Computed values

At the r2SCAN level, rhombohedral TaCo3 (space group #166) shows a cell volume V (hexagonal axes) of 426.2 Å³ and a number of atoms in the cell of 36.
At the PBEsol level, wurtzite cadmium(II) telluride (space group #186) shows a unit cell volume of 137.5 Å³ and a number of formula units Z of 2.
At the r2SCAN level, cubic rubidium trifluorocadmate shows a volume of the conventional unit cell (Z = 1) of 86.05 Å³.
At the r2SCAN level, monoclinic ZrWSn2S8 (space group #12) shows a unit cell volume of 566.0 Å³ and a number of formula units Z of 2.
According to PBE, MnTa2O6 (space group P42/mnm) has a unit cell volume of 215.8 Å³ and a number of atoms in the cell of 18.
At the EAM (force field) level, AgAu2 (space group Immm) shows a unit cell volume (Z = 2) of 100.7 Å³ and a volume per atom of 16.78 Å³.
According to r2SCAN+SOC, tetragonal Rh2PtAl (space group #123) has a cell volume (Z = 1) of 56.04 Å³.
At the SevenNet-0 (machine-learned potential) level, TaTiC (space group P31m) shows a unit-cell volume (Z = 3) of 121.5 Å³.